First-principles data

r2SCAN meta-GGA run on AgCuSe in Cmcm finished: formation energy relative to the convex hull = 42 meV/atom, cohesive energy = 3.21 eV per atom, D_calc = 6.92 g cm⁻³; vs lab value: AgCuSe (orthorhombic): density 7.885 g/cm³ (293 K, X-ray diffraction)
r2SCAN meta-GGA run on KBe2B3O7 in C2/c finished: formation energy relative to the convex hull = 8 meV/atom, cohesive energy = 6.31 eV per atom, D_calc = 2.42 g cm⁻³
r2SCAN+rVV10 run on Sc2Te5O13 in P-1 finished: formation energy relative to the convex hull = 0.0 meV/atom, cohesive energy = 4.75 eV per atom, D_calc = 5.56 g cm⁻³, heat of formation with spin-orbit effects included = -1.839 eV per atom
r2SCAN+U run on Tutton salt Tl2Ni(SO4)2·6H2O finished: formation energy relative to the convex hull = 0.0 meV/atom, D_calc = 3.82 g cm⁻³, heat of formation with spin-orbit effects included = -1.271 eV per atom
r2SCAN+rVV10 run on GdAt3 in R-3 finished: formation energy relative to the convex hull = 0.0 meV/atom, D_calc = 7.15 g cm⁻³, heat of formation with spin-orbit effects included = -1.169 eV per atom
r2SCAN+rVV10 run on Cs6HBr5 in C2/m finished: formation energy relative to the convex hull = 49 meV/atom, cohesive energy = 2.92 eV per atom, D_calc = 3.70 g cm⁻³
r2SCAN meta-GGA run on CeMg4N4 in C2/m finished: formation energy relative to the convex hull = 88 meV/atom, cohesive energy = 4.34 eV per atom, D_calc = 4.03 g cm⁻³
r2SCAN+rVV10 run on Ca2I3Cl in C2/m finished: formation energy relative to the convex hull = 24 meV/atom, cohesive energy = 3.75 eV per atom, D_calc = 3.60 g cm⁻³, heat of formation with spin-orbit effects included = -2.050 eV per atom